BaO$_{12}$Sn$_4$Zn$_3$ in Im$\bar{3}$, no. 204, O vacancy (VO); r²SCAN with HSE06 band edges (remark: further charges may be stable); 0–0 transition energy for hole capture starting from charge state 0: 2.63 eV; lattice relaxation energy for hole capture by the 0 charge state: 0.91 eV; ⟨ħω⟩ (h⁺ capture, initial q = 0): 45 meV; Huang–Rhys factor S (lower bound, hole capture, q = 0): 20.3; classical nonradiative hole-trapping barrier (defect charge 0 before capture): 0.82 eV; PL band maximum ħω_max for radiative capture of a VBM hole in charge state 0: 1.72 eV
Cu$_6$S$_8$SnW in F$\bar{4}$3m, no. 216, p-type transport; r²SCAN + spin-orbit coupling (remark: The undoped crystal's own electrons and holes change the coefficient by 10 μV/K or more up to 10¹⁸ per cm³ at 600 K and up to 10¹⁹ at 900 K, and the second set's often at heavier doping and lower temperature too. Those values hang on the gap, and on giving electrons and holes the same relaxation time. r2SCAN usually makes a gap too narrow. HSE06 gives these bands a gap of 1.60 eV); 600 K Seebeck coefficient when doped to 1e+18 carriers per cubic centimeter: 712 μV K⁻¹; 600 K Seebeck coefficient when doped to 1e+19 carriers per cubic centimeter: 524 μV K⁻¹; 600 K Seebeck coefficient when doped to 1e+20 carriers per cubic centimeter: 328 μV K⁻¹; 600 K Seebeck coefficient when doped to 1e+21 carriers per cubic centimeter: 147 μV K⁻¹
Si-O-N glass (N/(N+O) = 0.65); r2SCAN (remark: a learned potential made the glass); static dielectric constant ε$_0$: 6.71
single-layer GaS in contact with 1T-TaS$_2$; r²SCAN+rVV10; unrelaxed separation energy per unit area: 0.250 J/m2; height of the monolayer above the substrate surface: 3.33 Å; contact work function: 5.20 eV
Se$_4$SnZn$_2$ in I$\bar{4}$, no. 82, Se self-interstitial (Se$_\text{i}$); r²SCAN+rVV10 with HSE06 band edges; emission bandwidth at 300 K for electron capture by a center of charge +1: 0.37 eV
MoMnCoGa in F-43m; PBEsol; average volume per atom: 12 Å3/atom
cubic RbF(100)/orthorhombic BaTiO$_3$(100) stack; r²SCAN+rVV10; interfacial work of separation: 1.75 J/m2; shortest distance across the interface: 2.06 Å; interfacial dipole energy: -2.69 eV
MnTe$_3$Zn$_2$ in Cc, no. 9; r²SCAN+rVV10 and PBEsol+U; electronic dielectric constant: 8.20; lattice contribution to the static dielectric constant: 2.37; refractive index: 2.86; optical birefringence: 0.012; reflectance R (hν < E$_g$): 0.233; electronic contribution to the polarizability: 29.4 Å³ per formula unit
La-Y-Zn-In compound LaYZn2In2 in P-3m1, #164; r2SCAN; d$_{NN}$(Zn–In): 2.70 Å; d$_{NN}$(Y–Zn): 3.14 Å; d$_{NN}$(La–In): 3.40 Å
CaYAgS3 in C2/m; r2SCAN; calculated minimum vertical gap between the valence and conduction bands: 1.02 eV
cubic Laves phase ZrW$_2$(111)/tetragonal ZnF$_2$(101) stack; r²SCAN+rVV10 with HSE06 band edges (remark: this method failed a lab check: a barrier's change between two metals on one substrate); electron Schottky barrier: 0.98 eV; hole Schottky barrier: 5.17 eV
Ir$_3$Se$_2$Te$_4$ in C2/m, no. 12; PET-OMat-S (machine-learned potential); Hill shear modulus: 42.78 GPa; Young's modulus (Voigt–Reuss–Hill average): 110.6 GPa; Poisson's ratio (Voigt–Reuss–Hill average): 0.292; longitudinal sound velocity v$_l$ (polycrystalline): 3.825 km s⁻¹; shear sound speed (polycrystalline): 2.071 km s⁻¹; θ$_D$^el: 241.8 K